Ti2VC3 (P-3m1) was studied in r2SCAN, where its cell volume V (6 atoms) equals 58.08 Å³.
Ru2B (P6_3/mmc) was studied in r2SCAN, where its cell volume V (6 atoms) equals 67.68 Å³.
SbNbO4 (P-1) was studied in MACE-MPA-0 (machine-learned potential), where its cell volume V equals 351.4 Å³, its number of atoms in the cell equals 24 and its volume per atom equals 14.64 Å³.
Within PBE, fluorite cadmium difluoride (Fm-3m) is found to have a cell volume V of 165.4 Å³ and a number of formula units Z of 4.